Compound; Space group; Theory; Result
Cs₃HgI₅; I4/mcm; GGA-PBE; "conventional cell volume 1897 Å³; number of atoms in the cell 36; volume per atom 52.70 Å³"
LaPdCu₂; R3m; r²SCAN+rVV10; "unit-cell volume (hexagonal axes) 228.3 Å³; number of formula units Z 3"
ZnSc2Se4; Fd-3m; PET-OMat-S (machine-learned potential); "volume of the conventional unit cell 1361 Å³; number of atoms in the cell 56"
HfSeTe; P3m1; HSE06+D3(BJ); "unit cell volume 233.2 Å³; number of atoms in the cell 9"
copper(I) antimonide; P6₃/mmc; GGA-PBEsol; unit-cell volume (8 atoms) 114.2 Å³
Ba2Mg2Al5Ga; C222; r²SCAN+D3(BJ)-ATM; "unit cell volume 492.4 Å³; number of atoms in the cell 20"
KNaH₂O₂; Pm; MACE-MPA-0 (machine-learned potential); "unit cell volume 91.29 Å³; number of atoms in the cell 6"
Fe₅Pt₄Ni; P4/mmm; r²SCAN; "cell volume V 134.1 Å³; number of atoms in the cell 10; volume per atom 13.41 Å³"
ZrTe; P4/nmm; r²SCAN+D3(BJ); unit cell volume (Z = 2) 100.4 Å³
Pb₂MgZnSe₄; Pmmm; MACE-MPA-0 (machine-learned potential); volume of the unit cell (8 atoms) 204.7 Å³
BaFeO₃; P6₃/mmc; r²SCAN+U; "unit cell volume 261.4 Å³; number of formula units Z 4"
CaNi₂Sn₂; P2₁/m; GGA-PBE; "conventional cell volume 202.4 Å³; number of atoms in the cell 10"
BaTi₂Se₅; P2₁/m; r²SCAN; "volume of the unit cell (Z = 4) 838.4 Å³; volume per atom 26.20 Å³"
Nb2Cr4C3; P4/mmm; r²SCAN; volume of the unit cell (9 atoms) 108.0 Å³
Si4Ge3Sn; Cm; PET-OMAD-S (machine-learned potential); "cell volume V 373.9 Å³; number of atoms in the cell 16; volume per atom 23.37 Å³"
TiWGe₂Si₂; C2; HSEsol; "unit-cell volume 170.8 Å³; number of formula units Z 2"